With HSE06 with spin-orbit coupling where it matters, at 300 K, we obtain for SrS3 in P-421m a density-of-states mass of the holes in HSE06 of 4.35 mₑ.